crystal & space group & functional & result \\
\hline
YBS$_{3}$ & P2$_{1}$/c, no. 14 & r²SCAN & rms atomic displacement of yttrium per Cartesian direction at 0 K 0.042 Å; rms atomic displacement of boron per Cartesian direction at 0 K 0.060 Å; rms atomic displacement of sulfur per Cartesian direction at 0 K 0.052 Å \\
Ca$_{2}$VO$_{3}$ & P$\bar{3}$m1, no. 164 & r2SCAN+U & rms atomic displacement of calcium per Cartesian direction at 0 K 0.043 Å; rms atomic displacement of vanadium per Cartesian direction at 0 K 0.039 Å; rms atomic displacement of oxygen per Cartesian direction at 0 K 0.054 Å \\
CdBeTe$_{2}$ & I$\bar{4}$2d, no. 122 & r2SCAN+rVV10 & rms atomic displacement of cadmium per Cartesian direction at 0 K 0.046 Å; rms atomic displacement of beryllium per Cartesian direction at 0 K 0.072 Å; rms atomic displacement of tellurium per Cartesian direction at 0 K 0.039 Å \\
CuBSeS & I212121 & r²SCAN & rms atomic displacement of copper per Cartesian direction at 0 K 0.048 Å; rms atomic displacement of boron per Cartesian direction at 0 K 0.058 Å; rms atomic displacement of selenium per Cartesian direction at 0 K 0.037 Å; rms atomic displacement of sulfur per Cartesian direction at 0 K 0.045 Å \\
Y$_{2}$CoGeO$_{6}$ & P2$_{1}$/c, no. 14 & r2SCAN+U & rms atomic displacement of yttrium per Cartesian direction at 0 K 0.035 Å; rms atomic displacement of cobalt per Cartesian direction at 0 K 0.039 Å; rms atomic displacement of germanium per Cartesian direction at 0 K 0.033 Å; rms atomic displacement of oxygen per Cartesian direction at 0 K 0.054 Å \\
Bi$_{10}$Mo$_{3}$O$_{24}$ & C2, no. 5 & r²SCAN & rms atomic displacement of bismuth per Cartesian direction at 0 K 0.033 Å; rms atomic displacement of molybdenum per Cartesian direction at 0 K 0.039 Å; rms atomic displacement of oxygen per Cartesian direction at 0 K 0.067 Å \\
CuNbO$_{3}$ & P2$_{1}$/c, no. 14 & r²SCAN & rms atomic displacement of copper per Cartesian direction at 0 K 0.052 Å; rms atomic displacement of niobium per Cartesian direction at 0 K 0.034 Å; rms atomic displacement of oxygen per Cartesian direction at 0 K 0.058 Å \\
Y$_{2}$CBr$_{2}$ & R$\bar{3}$m, no. 166 & r2SCAN+rVV10 & rms atomic displacement of yttrium per Cartesian direction at 0 K 0.037 Å; rms atomic displacement of carbon per Cartesian direction at 0 K 0.061 Å; rms atomic displacement of bromine per Cartesian direction at 0 K 0.044 Å \\